DFT results

Formula, Space group, Method, Unit cell volume [Å³], Number of formula units Z
Na2BiIO6, Fm-3m, PBEsol, 570.2, 4